{"formula": "GaSBr", "sg": "Pmn21", "case": "sheet, 2 layers", "xc": "MACE-MPA-0+D3(BJ) (machine-learned potential)", "cleavage energy [J/m2]": 0.3}
{"formula": "KPrMo2O8", "sg": "C2/c", "xc": "HSE06 hybrid DFT", "remark": "4f levels left out", "calculated energy band gap [eV]": 4.9}
{"formula": "Cs3PmPr2S6", "sg": "#12", "case": "vacant sulfur site (Va_S), atomic position 4i: 0.23, 0, 0.69", "xc": "HSE06 hybrid DFT", "remark": "further charges may be stable; 4f levels left out", "(+/2+) thermodynamic transition level above the valence band edge [eV]": 2.18, "(+/2+) thermodynamic transition level below the conduction band edge [eV]": 0.83}
{"formula": "Zr2CO2", "sg": "R-3m", "xc": "r2SCAN+rVV10", "ΔH_f [eV per atom]": -2.4}
{"formula": "amorphous Zr2Al2O7", "case": "As on Al's site", "xc": "HSE06 hybrid DFT", "remark": "this method missed its lab check; a learned potential made the glass; only 3 of 6 sites gave a value", "trap level σ over sites (vertical transition +2 → +1, energies from E_v) [eV]": 0.15}
{"formula": "Si5As2", "sg": "C2/m", "case": "(001) surface", "xc": "r2SCAN meta-GGA", "specific surface energy [J/m2]": 0.8}
{"formula": "Cs12HfSiTe2F16", "sg": "Cmmm", "xc": "r2SCAN+rVV10", "cell volume per atom [A^3/atom]": 26}
{"formula": "Hf3O8Sr2", "sg": "#12", "case": "lithium at the strontium position (Li_Sr)", "xc": "r2SCAN with HSE06 band edges", "(-/0) thermodynamic transition level above the valence band edge [eV]": 1.27, "(-/0) thermodynamic transition level below the conduction band edge [eV]": 4.68}
{"formula": "C10H16Ag2I4N4", "sg": "P-1", "case": "holes", "xc": "r2SCAN + spin-orbit coupling", "Seebeck coefficient α for a doping density of 1e+18/cm³ at room temperature [uV/K]": 623, "Seebeck coefficient α for a doping density of 1e+19/cm³ at room temperature [uV/K]": 425, "Seebeck coefficient α for a doping density of 1e+20/cm³ at room temperature [uV/K]": 229, "Seebeck coefficient α for a doping density of 1e+21/cm³ at room temperature [uV/K]": 51}
{"formula": "Zr4PdGe", "sg": "P4/mcc", "xc": "r2SCAN meta-GGA", "relative change in magnetic moment per unit volumetric strain, (dM/M)/(dV/V)": 1.77, "hydrostatic bulk modulus [GPa]": 127}
{"formula": "CsMnCmSe3", "sg": "#63", "xc": "r2SCAN+rVV10", "a-axis hole effective mass [m₀]": 2.9, "effective mass of holes in the b direction [m₀]": 3.9, "hole eff. mass (c direction) [m₀]": 4.4}
{"formula": "non-crystalline Si–Al–O–N (37.7 at.% Si, 3.7 at.% Al, 13.5 at.% O and 45.1 at.% N)", "xc": "r2SCAN meta-GGA", "remark": "a learned potential made the glass", "static relative permittivity ε_r": 7.94}
{"formula": "MgNY3", "sg": "#47", "xc": "r2SCAN meta-GGA", "modulus of elasticity in shear [GPa]": 38.6, "modulus of elasticity [GPa]": 95.7, "lateral contraction ratio ν": 0.24, "ρ [g cm⁻³]": 4.27, "hydrostatic bulk modulus [GPa]": 60.1, "universal elastic anisotropy (A_U)": 1.7}
{"formula": "In3Nb3Rh2", "sg": "#189", "xc": "r2SCAN meta-GGA", "V_zz at the In nucleus [×10²¹ V/m²]": -10.7, "η_Q(In)": 0.38, "In quadrupolar coupling magnitude [MHz]": 200, "highest In NQR frequency [MHz]": 32.9}
{"formula": "VRuIr6", "sg": "P4/mmm", "xc": "r2SCAN meta-GGA", "ΔH_f [eV per atom]": -0.2}
{"formula": "BCdGaO4", "sg": "#82", "xc": "r2SCAN meta-GGA", "V_zz at the Cd nucleus [×10²¹ V/m²]": 10.9, "η_Q(Cd)": 0.00, "V_zz at the Ga nucleus [×10²¹ V/m²]": 3.04, "η_Q(Ga)": 0.00, "Ga quadrupolar coupling magnitude [MHz]": 12.6, "highest Ga NQR frequency [MHz]": 6.29}